[DFT (r2SCAN)] Ba5YO6 (C2/m): hyperbolic bandwidth = 0.00 eV, mean imaginary part of the interband dielectric function from 800 to 2500 nm = 2.7